DFT results

cubic YP(100) deposited on hexagonal InN(10-10)
functional: r2SCAN+rVV10
shortest distance across: 2.33 Å
interface dipole: -0.540 eV

Pm-3m VRh3(110) on I-42d CuGaS2(110)
functional: r2SCAN+rVV10
shortest distance across: 2.34 Å
interface dipole: -0.80 eV